First-principles data

When Sc2Mg3Ga3 (Pm) is calculated with DFT-r2SCAN, the unit cell volume (Z = 1) is 151.8 Å³.